Computed values

At the DFT (r2SCAN) level, hexagonal LuPdAs (No. 189) shows a modulus of rigidity of 51.7 GPa, a Young's modulus (Y) of 136 GPa, a Poisson ratio (ν) of 0.31, a ρ_calc of 10.7 g/cc, a bulk modulus of 119 GPa and a universal elastic anisotropy index of 0.14. According to DFT (r2SCAN), YAu2Al (P63/mmc) (remark: metallic, and in good metals electrons carry most of the heat) has a bulk/shear modulus ratio of 2.35, a longitudinal speed of sound of 4.10 km s⁻¹, a transverse sound velocity of 2.13 km s⁻¹, a v_m of 2.39 km s⁻¹, a θ_Debye of 262 K and a minimal lattice thermal conductivity (k_min) of 0.63 W m⁻¹ K⁻¹. At the r2SCAN+rVV10 level, I23 Bi12GeO20(110) on P-4m2 AlInAs2(112) [zincblende (110)] shows a separation work of 0.764 J m-2, a smallest cross-interface atomic separation of 1.76 Å and an interfacial dipole energy of -1.29 eV. At the HSE06+SOC level, Sr2Ca3P4 (P21/c) shows a thermoelectric power of the undoped crystal along its lowest-resistivity direction at 900 K of 1 μV/K, a S (undoped, second-best conducting axis, 900 K) of -802 μV/K and a Seebeck coefficient S of the undoped material at 900 K along the principal axis of lowest conductivity of 350 μV/K. At the DFT (r2SCAN) level, tetragonal CdBeO2 (No. 122) shows an E_f of -2.01 eV atom⁻¹. According to DFT (r2SCAN), tetragonal Fe2Co(213) surface (No. 139) has a WF of 4.14 eV. According to r2SCAN+rVV10 with HSE06 band edges, Cmcm TiSi2 (021)/Pnma Sb2Se3 (101) (remark: this method failed a lab check: a barrier's change between two metals on one substrate) has a φ_Bn of 0.345 eV and a φ_Bp of 0.996 eV. According to DFT (r2SCAN), orthorhombic La3Ga3Si2 (No. 63) has a bulk resistivity times mean free path along the axis where the product is largest of 30.4 ×10⁻¹⁶ Ω m². At the r2SCAN+rVV10 with HSE06 band edges level, the P-3m1 La2O2S (0001)/P6322 BaAl2O4 (10-10) heterojunction, lattice match 2 shows a VBM of La2O2S relative to BaAl2O4 of 0.783 eV and a CBM of La2O2S relative to BaAl2O4 of -0.769 eV. According to hybrid DFT (HSE06), orthorhombic BaSr3Ti4O12 (No. 25) has an atomic volume of 12.1 A^3/atom. According to r2SCAN+U, trigonal CsLiPuBr6 (No. 163) has an E_hull of 33 meV atom⁻¹ and a ρ_calc of 3.97 g/cc. At the hybrid DFT (HSE06) level, Pt_i migration in tetragonal zirconium silicate (No. 141) (zircon-type, neutral) shows an E_m along [0 0 1] of 0.71 eV. According to rVV10, SnSe2 (R-3m) (on the lattice of ZrSe2) has a min. optical phonon freq. at Γ (imag. as negative) of 96.77 cm⁻¹. According to DFT (r2SCAN), Fe3CuSi4 (R3) has a magnetic moment of 0.27 μB per atom. At the DFT (r2SCAN) level, stetindite (cerium(IV) silicate) shows a theoretical E_g of 1.85 eV. At the DFT (r2SCAN) level, Cs2Cu2P6O18·8H2O (P-1) shows a C11 of 57.1 GPa, a C12 of 13.0 GPa, a C13 of 18.6 GPa, a C22 of 32.5 GPa, a C23 of 17.6 GPa and a C33 of 48.7 GPa. At the r2SCAN+rVV10 level, tetragonal KOs2O6 (No. 98) shows a modulus of rigidity of 80 GPa and a Young's modulus (Y) of 199 GPa. At the r2SCAN+rVV10 level, I4/mmm NbPd3(001) on I-4 Hg2GeSe4(001) shows a smallest cross-interface atomic separation of 2.47 Å and an interfacial dipole energy of -0.27 eV. According to DFT (r2SCAN), an Al-for-Hf substitution next to an Al-for-Hf substitution in ordered Hf0.5Zr0.5O2 (No. 7) (chemically ordered alloy) (remark: the host may rearrange around Al_Hf–Al_Hf(0)) has an E_b ((Al_Hf–Al_Hf)⁰ from Al_Hf⁰ + Al_Hf⁰, energy cost of separating the pair) of 1.05 eV. According to r2SCAN+rVV10 with HSE06 band edges, I4/mmm Sr4As2O(001) on P63/mmc SrIn2P2(0001) has a VBM of Sr4As2O relative to SrIn2P2 of -1.45 eV and a CBM of Sr4As2O relative to SrIn2P2 of -0.70 eV. According to DFT (r2SCAN), trigonal YHf2Ru3 (No. 164) has an atomic volume of 17.6 A^3/atom. According to r2SCAN+U, rhombohedral ordered W0.5Mo0.5F3 (No. 148) has a density of states effective mass for electrons of 4.2 m₀, an effective DOS N_c (T = 300 K) of 2.1e+20 cm^-3, an energy separation to the next conduction band of the same spin of 0.00 eV, an energy distance to the bottom of the conduction band of opposite spin of 0.15 eV, a hole effective mass of 8.4 m₀ and a valence-band density-of-states effective mass of 4.7 m₀. According to hybrid DFT (HSE06), a N-for-O substitution in dolomite-type CaCoC2O6 (substituted fraction x = 1/24) has a lattice constant a of 4.820 Å, a c-axis lattice parameter of 16.14 Å, a ⟨d_NN⟩ at the dopant site of 1.320 Å and a volumetric strain based on volume per atom of 0.260 %. According to DFT (r2SCAN), tetragonal CaCo2SiAs (No. 107) has an average Ca Bader charge of 1.39 e, an average Co Bader charge of -0.29 e, an average Si Bader charge of 0.01 e and an average As Bader charge of -0.82 e.